Computed values

* Fe4MnTi (space group #187): MACE-MPA-0 (machine-learned potential) unit-cell volume 146.6 Å³, number of atoms in the cell 12
* SnTiK2Cl8 (space group #10): r²SCAN+rVV10 unit cell volume 347.0 Å³, number of atoms in the cell 12
* Sc6N5 (space group #12): DFT-r2SCAN unit cell volume 276.1 Å³, number of atoms in the cell 22
* Al15Fe9O32 (space group #5): r²SCAN+U cell volume 1093 Å³, number of formula units Z 2
* C15 Al2Y: PET-MAD-S 1.6 (machine-learned potential) cell volume V 486.7 Å³, number of formula units Z 8, volume per atom 20.28 Å³
* Ni2GeSe4 (space group #227): DFT (LDA) unit-cell volume (Z = 8) 1051 Å³
* Ga5InP2Sb4 (space group #156): MACE-MPA-0 (machine-learned potential) volume of the conventional unit cell 333.9 Å³, number of atoms in the cell 12
* Cu2AuPd2 (space group #63): r²SCAN+D3(BJ) cell volume V (20 atoms) 275.6 Å³, volume per atom 13.78 Å³